crystal & symmetry & case & method & remark & surface energy [J/m²] \\
\hline
SrHf(BO3)2 (0001) & R-3 & - & r²SCAN & - & 0.9 \\
Cu2InBSe4 (110) & I-4 & - & r²SCAN & - & 0.3 \\
HfFe2Si2 (100) & Pbcm & Si-terminated, with Fe beneath & r²SCAN & - & 2.1 \\
La2InGe & Amm2 & (110) surface, 9.4 Å film & LDA & doubtful: it includes the strain energy of another functional's geometry & 1.0 \\